Computed values

body-centered cubic vanadium by PET-OMat-S (machine-learned potential) → unit cell volume (2 atoms) 26.87 Å³
tetragonal Pb2SnGeP4 [#82] by SCAN0 → unit cell volume 405.1 Å³, number of formula units Z 2, volume per atom 25.32 Å³